Computed values

Crystal	Space group	Theory	Remark	Result
YC	Cmcm	HSE06	-	volume of the conventional unit cell 128.2 Å³; number of atoms in the cell 8
Au₃Cu₂In	Cmmm	MACE-MPA-0 (machine-learned potential)	-	unit-cell volume (Z = 4) 402.2 Å³
Sn3Zr2SSe9	P3m1	rev-vdW-DF2	-	volume of the unit cell (15 atoms) 382.9 Å³
Cs₂Pt₃Pb₂	R-3m	r2SCAN	-	volume of the conventional unit cell (hexagonal axes) 657.7 Å³; number of atoms in the cell 21
FrCr₃S₅	C2/m	r2SCAN	-	unit cell volume (36 atoms) 740.5 Å³
ScCrC2	P63/mmc	r2SCAN+rVV10	-	unit cell volume (8 atoms) 82.64 Å³
Th₆Pd₅Au₃	R3	PBE	-	unit cell volume (hexagonal axes, Z = 3) 994.6 Å³
LuAu₄Sn	P6/mmm	PBEsol	-	conventional cell volume 117.6 Å³; number of atoms in the cell 6
HfZrGe2O8	C222	PBEsol	-	volume of the unit cell 302.7 Å³; number of formula units Z 2
LaNi2Si3	I4/mmm	r2SCAN	-	volume of the unit cell (Z = 4) 392.2 Å³
NbAuAl	P-6m2	rev-vdW-DF2	-	unit cell volume (3 atoms) 50.95 Å³
3R-MoSe2	R3m	GFN1-xTB (tight binding)	doubtful: it relaxed to a cell whose proportions differ from the given one's by over 8%	unit cell volume (hexagonal axes) 181.6 Å³; number of atoms in the cell 9; volume per atom 20.17 Å³